First-principles data

* monoclinic Ti$_6$IrGa$_3$ in P2$_1$/m: r²SCAN calculated band gap 0.00 eV
* γ-TeO2 in P212121: HSE06 calculated band gap 4.25 eV; vs measured: TeO2 (amorphous): optical gap = 3.37 eV